Simulation summary

[r2SCAN+D4] fluorite-type barium fluoride: cell volume V (12 atoms) = 236.4 Å³
[PET-OMat-S (machine-learned potential)] Sc4AlAs3Se3 (Pmm2): cell volume V = 320.0 Å³, number of atoms in the cell = 11, volume per atom = 29.09 Å³